compound & symmetry & theory & result \\
\hline
potassium yttrium molybdenum oxide KYMo₂O₈ & Pbcn & r²SCAN & m*_h,∥c 2.4 m₀; effective hole mass parallel to a 2.8 m₀ \\
C₄H₁₂O₁₀Sr & P1̄ & r2SCAN+rVV10 & m_h* at 17° from [101] 2.7 m₀; m_h* at 11° from [101̄] 9.2 m₀ \\